DFT results

- MgYCu2 (space group Fm-3m, #225): LDA lowest zone-center optical phonon frequency (negative if imaginary) 84.64 cm-1